First-principles data

* intermetallic CaNiAl$_{4}$ [Pmma]: DFT (r2SCAN) energy of formation -0.45 eV per atom
* C$_{14}$H$_{14}$ClN [P$\bar{1}$]: r2SCAN+rVV10 electron density of states mass 4.5 m_e, effective density of conduction states at 300 K 2.4e+20 per cm³, distance to the next conduction band 0.24 eV, hole mass 5.4 m_e, hole density of states mass 7.0 m_e, effective density of valence states at 300 K 4.7e+20 per cm³
* Mg3Al14O24 [Cm], Sc on Mg's site, site 2a at 0.17 0 0.42: r2SCAN with HSE06 band edges (remark: further charges may be stable) unpaired electrons (charge +1) 0.00, unpaired electrons (charge 0) 1
* hafnium telluride Hf$_{5}$Te$_{4}$ [I4/m], -0.5% isotropic strain within the (001) plane: PET-MAD-S 1.6 (machine-learned potential) energy relative to the unstrained cell 0.501 meV/atom, mean in-plane stress, positive in tension -0.694 GPa
* magnesium cobalt manganese oxide MgCo$_{3}$MnO$_{8}$ [C2]: hybrid DFT (HSE06) calculated least direct gap 2.47 eV
* calcium nickel nitride Ca$_{2}$NiN$_{2}$ [I4/mmm]: GW (G0W0@r2SCAN) calculated least direct gap 2.15 eV, calculated band gap with spin-orbit coupling 1.83 eV, quasiparticle weight at valence top 0.68, quasiparticle weight at conduction bottom 0.67
* Mg3HfIr4 [P4/mmm]: DFT (r2SCAN) states at the Fermi level 0.32 per eV per atom
* SmPd2Ga [Pnma]: DFT (r2SCAN) unscreened plasma energy of free electrons 3.30 eV, least unscreened plasma energy over polarisations 2.91 eV, lowest plasmon 12.51 eV, plasmonic quality −ε1/ε2 at 633 nm 0.11, sunlight absorbed by an opaque piece 43 %, daylight through a 10 nm film 26 %
* rubidium potassium gold oxide Rb$_{2}$KAuO$_{2}$ [Pnnm]: r2SCAN+SOC valence spin splitting 0.00 meV, valence spin splitting coefficient α 0.00 eV Å, conduction spin splitting 0.00 meV, conduction spin splitting coefficient α 0.00 eV Å
* Ho1 N1 O4 [Pcca]: r2SCAN+rVV10 (remark: 4f levels left out) energy above hull 0.0 meV/atom, density 6.03 g/cm³
* CsMgPuF6 [Imma]: r2SCAN+U site moments (Pu) 4.42 μB
* B2O3 [C2/m]: r2SCAN+rVV10 energy above hull 119 meV/atom, cohesive energy 6.69 eV/atom, density 2.48 g/cm³ [measured: B2O3 (amorphous): density 1812 kg/m³, or 1.812 g/cm³ (298 K); B2O3 (phase not stated): cohesive energy 3145.7 kJ/mol (298.15 K, enthalpy of atomisation at 298 K)]
* yttrium bromide YBr$_{3}$, neutral Y vacancy in a sheet, simulation box of 32 atoms: DFT (LDA) electron affinity 6.32 eV
* K2NiF4-type Ca$_{2}$SiO$_{4}$, +1.5% shear, axes [001] and [100]: hybrid DFT (HSE06) lowest optical phonon at the zone centre (negative if imaginary) 197.7 cm⁻¹
* K4Er3ScO8 [R-3m], F on O's site, site 18h at 0.16 0.84 0.56, in the growth that favours it most: r2SCAN with HSE06 band edges (remark: further charges may be stable) formation energy with Fermi level in mid gap -0.12 eV
* Fr4CaMg3F12 [R-3m]: DFT (r2SCAN) energy above hull 0.0 meV/atom, density 5.88 g/cm³, formation energy with spin-orbit coupling -3.529 eV/atom